Simulation summary

Within r2SCAN meta-GGA, NiAuBi2 (P-3m1) is found to have a net magnetization of 0.00 Bohr magnetons per atom.